{"formula": "monoclinic As4Sr3Zn2", "sg": "C2/m", "case": "(11-2) surface plane", "xc": "r2SCAN", "surface energy per unit area [J m⁻²]": 0.60}
{"formula": "tetragonal GaHf2Nb2", "sg": "I4/mmm", "xc": "r2SCAN", "basal-plane resistivity due to electron-phonon scattering at 300 K [uOhm cm]": 25.65, "300 K lattice-scattering resistivity along c [uOhm cm]": 78.47, "electron-phonon coupling constant λ": 0.777, "electronic mean free path ℓ at 300 K [nm]": 2.894}
{"formula": "triclinic Bi16Ca16Mg7Mn", "sg": "P1", "xc": "HSE06", "theoretical energy band gap [eV]": 0.73}
{"formula": "La10Ga3Te3", "sg": "P-62m", "xc": "r2SCAN", "Js [T]": 0.077, "Fermi-level spin polarization [%]": 10}
{"formula": "orthorhombic ordered K0.4Li0.6F", "sg": "Amm2", "xc": "r2SCAN", "mean Bader effective charge QB of K [e]": 0.87, "mean Bader effective charge QB of Li [e]": 0.91, "mean Bader effective charge QB of F [e]": -0.90}
{"formula": "cyclohexaselenium (Se)", "case": "at 3 GPa", "xc": "r²SCAN+D3(BJ)", "remark": "doubtful", "average electron effective mass [m_0]": 0.28}
{"formula": "orthorhombic ordered Ba0.75Sr0.25O", "sg": "Cmmm", "case": "conduction electrons", "xc": "HSE06+SOC", "thermopower at 300 K for a doping level of 1e+18 cm⁻³ [μV/K]": -471, "thermopower at 300 K for a doping level of 1e+19 cm⁻³ [μV/K]": -282, "thermopower at 300 K for a doping level of 1e+20 cm⁻³ [μV/K]": -131, "thermopower at 300 K for a doping level of 1e+21 cm⁻³ [μV/K]": -37}
{"formula": "monoclinic AgGaSeTe", "sg": "Cc", "case": "F on the Te site", "xc": "r²SCAN+rVV10 with HSE06 band edges", "transition level ε(+/-) measured from the VBM [eV]": 0.82, "transition level ε(+/-) measured down from the CBM [eV]": 0.48}
{"formula": "hexagonal C6Mo2Si2Zr5", "sg": "P63/mmc", "xc": "r2SCAN", "crystallographic density Dx [g/cm3]": 6.39, "cohesion energy [eV atom⁻¹]": 6.98, "density of states at the Fermi energy [per eV per atom]": 0.258}
{"formula": "triclinic F2O3Te2", "sg": "P-1", "case": "S on the F site, site 2i at 0.18 0.46 0.71", "xc": "DD-RSH-CAM", "remark": "further charges may be stable", "transition level ε(3+/+) measured from the VBM [eV]": 2.19, "transition level ε(3+/+) measured down from the CBM [eV]": 3.64, "transition level ε(+/0) measured from the VBM [eV]": 2.52, "transition level ε(+/0) measured down from the CBM [eV]": 3.31, "transition level ε(0/-) measured from the VBM [eV]": 2.60, "transition level ε(0/-) measured down from the CBM [eV]": 3.24}
{"formula": "monoclinic PbPuRb2Se4", "sg": "P2/m", "xc": "r²SCAN+rVV10", "remark": "without LO-TO splitting", "top zone-centre optical mode [1/cm]": 160}
{"formula": "tetragonal LaNaO6Sn2", "sg": "P4/mmm", "xc": "SevenNet-l3i5+D3(BJ) (machine-learned potential)", "average volume per atom [Å³ per atom]": 13.4}
{"formula": "NaGaTeSe", "sg": "Cc", "xc": "r²SCAN+rVV10", "conduction-band density-of-states effective mass [m_0]": 0.24, "NC (300 K) [per cm³]": 2.9e+18, "splitting between the lowest and second-lowest conduction bands [eV]": 0.73, "hole effective mass [m_0]": 0.62, "m*_DOS,h [m_0]": 0.65, "effective density of states for holes at T = 300 K [per cm³]": 1.3e+19}
{"formula": "monoclinic Bi2K3O12V3", "sg": "C2/c", "xc": "r2SCAN", "EST (electron) [eV]": 0.83, "energy of the self-trapped electron level below the conduction band edge [eV]": 1.84, "electron self-trapping energy at a metal or metalloid site [eV]": 0.83}
{"formula": "monoclinic AsO5PuTl", "sg": "C2/c", "xc": "r²SCAN shifted to the HSE06 gap", "refractive index in the long-wavelength limit": 1.99, "high-frequency relative permittivity": 3.94, "real refractive index (589 nm)": 2.06, "zero-frequency electronic birefringence Δn(0)": 0.248, "birefringence Δn at 589 nm": 0.337, "V-number": 15}
{"formula": "triclinic C3BiH9", "sg": "P-1", "xc": "HSE06", "theoretical energy band gap [eV]": 4.54}
{"formula": "monoclinic Li7O16W5", "sg": "Cm", "xc": "r2SCAN", "enthalpy of formation [eV atom⁻¹]": -2.28}
{"formula": "trigonal O2SeSr2TeZn2", "sg": "P3m1", "xc": "r2SCAN", "high-frequency relative permittivity": 5.16, "ε_ion": 5.63, "refractive index n": 2.27, "birefringence": 0.277, "below-gap reflectance": 0.151, "electronic contribution to the polarizability [Å³ per formula unit]": 24.4}
{"formula": "Ta4NiCo", "sg": "I422", "case": "+1% uniaxial strain along [001]", "xc": "revTPSS", "average DOS within approximately ±0.2 eV of the Fermi level [states/eV per atom]": 0.950}
{"formula": "tetragonal AsTe", "sg": "I4/mmm", "xc": "HSEsol", "lowest zone-centre optic mode frequency (negative when imaginary) [1/cm]": 21.95}
{"formula": "orthorhombic CuS2Y", "sg": "P212121", "case": "(010) surface plane, S termination above S", "xc": "r2SCAN", "surface energy per unit area [J m⁻²]": 0.62}
{"formula": "YBi2Cu2O4Se2", "sg": "I4/mmm", "xc": "r2SCAN", "Drude plasma energy ħΩ_p [eV]": 1.84, "r.m.s. Fermi speed [×10⁵ m/s]": 3.32, "bulk resistivity × electron mean free path [×10⁻¹⁶ Ω m²]": 49.9, "plasma frequency along the direction where it is lowest [eV]": 0.33, "maximum Drude plasma frequency [eV]": 2.24, "ρ × λ (best axis) [×10⁻¹⁶ Ω m²]": 33.7}
{"formula": "orthorhombic Al2O5Ti", "sg": "Cmc21", "case": "(010) surface plane, O (out of AlO2) termination above Ti, O, O, Al, AlO (out of AlO2) and 2 O, from the bulk band edges", "xc": "HSE06", "valence band maximum below the vacuum level [eV]": 10.36}
{"formula": "orthorhombic Al2Ca2Hf2O9", "sg": "Pbcn", "case": "Si on the Al site", "xc": "r²SCAN with HSE06 band edges", "transition level ε(+/0) measured from the VBM [eV]": 5.74, "transition level ε(+/0) measured down from the CBM [eV]": 1.10}